r2SCAN+rVV10 gives Ca6CuN (space group C2/m, No. 12) a closest Ca–N contact distance of 2.42 Å and a closest Ca–Cu contact distance of 2.86 Å.
r2SCAN meta-GGA predicts that CrFe2Rh (space group I-4m2, No. 119) has a closest Cr–Fe contact distance of 2.62 Å and a closest Fe–Rh contact distance of 2.62 Å.